DFT results

Crystal & Theory & Theoretical second layer's gap [eV] \\
\hline
interface of Sn$_{0.125}$Ge$_{0.875}$ with Ge, coherently strained to (001)-oriented Ge & HSE06 with spin–orbit coupling & 0.716 \\